Calculated properties

[optB88-vdW] diamond cubic silicon (space group Fd-3m): conventional cell volume (8 atoms) = 163.7 Å³, volume per atom = 20.46 Å³
[DFT (PBE)] Al2 Ga1 In3 O12 Zn3 (space group Cm): volume of the unit cell (Z = 2) = 495.7 Å³, volume per atom = 11.80 Å³
[DFT (PBE)] Pb5 S4 Se1 (space group C2/m): volume of the unit cell = 553.5 Å³, number of formula units Z = 2
[DFT (PBEsol)] rock-salt silver chloride: unit cell volume (8 atoms) = 161.4 Å³
[DFT (PBEsol)] Ge6 Ta1 V2 (space group C222): cell volume V = 266.5 Å³, number of atoms in the cell = 18, volume per atom = 14.80 Å³
[r2SCAN meta-GGA] Mg2 Pd2 Sr1 (space group I4/mmm): cell volume = 448.6 Å³, number of formula units Z = 4
[DFT (PBEsol)] Ru1 W1 (space group Pm-3m): cell volume = 29.51 Å³, number of formula units Z = 1
[r²SCAN+rVV10] Cd1 I1 In1 Te1 (space group R3m): conventional cell volume (hexagonal axes) = 449.0 Å³, number of atoms in the cell = 12